Calculations on RbPaAs2O6 in R-3, no. 148 with r2SCAN yield an energy above hull of 7 meV/atom, a cohesive energy of 5.30 eV/atom, a density of 5.17 g/cm³ and a formation energy with spin-orbit coupling of -2.324 eV/atom.

With r2SCAN+rVV10, we obtain for C44H26 in P-1, no. 2 an energy above hull of 141 meV/atom, a cohesive energy of 5.69 eV/atom and a density of 1.43 g/cm³.

Calculations on Fe(CF3SO3)2·6H2O in P-1, no. 2 with r2SCAN+U+rVV10 yield an energy above hull of 122 meV/atom and a density of 2.15 g/cm³.

With r2SCAN+U+rVV10, we obtain for W4PCl11 in P1, no. 1 an energy above hull of 94 meV/atom and a density of 4.82 g/cm³.

Calculations on Ce4PuS10 in I4/m with r2SCAN yield an energy above hull of 43 meV/atom, a cohesive energy of 5.23 eV/atom, a density of 5.34 g/cm³ and a formation energy with spin-orbit coupling of -1.987 eV/atom.

With r2SCAN, we obtain for NiScON in P4/mmm, no. 123 an energy above hull of 252 meV/atom, a cohesive energy of 5.80 eV/atom and a density of 5.43 g/cm³.

With r2SCAN+rVV10, we obtain for Rb2SnBr3Cl in Immm, no. 71 an energy above hull of 65 meV/atom, a cohesive energy of 3.11 eV/atom, a density of 3.49 g/cm³ and a formation energy with spin-orbit coupling of -1.547 eV/atom.

Calculations on GeNb2O6 in R3m, no. 160 with r2SCAN yield an energy above hull of 75 meV/atom, a cohesive energy of 6.23 eV/atom and a density of 4.81 g/cm³.

In the lab, FeP4 (P21/c) shows a density of 4.13 g/cm³ (monoclinic, 298 K, X-ray density). Calculations on alpha-iron tetraphosphide with r2SCAN yield an energy above hull of 6 meV/atom, a cohesive energy of 3.99 eV/atom and a density of 4.15 g/cm³.

With r2SCAN+rVV10, we obtain for Cs5AsS4Cl2 in Amm2 an energy above hull of 80 meV/atom, a cohesive energy of 3.27 eV/atom and a density of 3.37 g/cm³.

Calculations on Cs4Rb2BiSb in P-6m2 with r2SCAN+rVV10 yield an energy above hull of 16 meV/atom, a cohesive energy of 1.80 eV/atom, a density of 4.07 g/cm³ and a formation energy with spin-orbit coupling of -0.535 eV/atom.

With r2SCAN+rVV10, we obtain for C30H20Co2N6O8 in P-1, no. 2 an energy above hull of 195 meV/atom, a cohesive energy of 5.40 eV/atom and a density of 1.85 g/cm³.

With r2SCAN, we obtain for Ba3(SeO3)2Br2 in C2/c an energy above hull of 0.0 meV/atom, a cohesive energy of 4.55 eV/atom and a density of 4.74 g/cm³.

With r2SCAN+U, we obtain for Na2Cu2PoO6 in C2/m an energy above hull of 10 meV/atom, a density of 5.55 g/cm³ and a formation energy with spin-orbit coupling of -1.106 eV/atom.

With r2SCAN+rVV10, we obtain for K2TlGaBr4 in P2/m an energy above hull of 84 meV/atom, a cohesive energy of 2.97 eV/atom, a density of 4.08 g/cm³ and a formation energy with spin-orbit coupling of -1.299 eV/atom.

Calculations on C24H28N4O14 in P1, no. 1 with r2SCAN+rVV10 yield an energy above hull of 219 meV/atom, a cohesive energy of 4.87 eV/atom and a density of 1.65 g/cm³.